crystal & symmetry & theory & result \\
\hline
Ca$_5$Ga & P4/mmm, #123 & DFT (PBEsol) & unit cell volume 207.6 Å³; number of atoms in the cell 6 \\
BaTi$_2$SnO$_6$ & P4mm, #99 & r2SCAN meta-GGA & cell volume V (10 atoms) 132.9 Å³ \\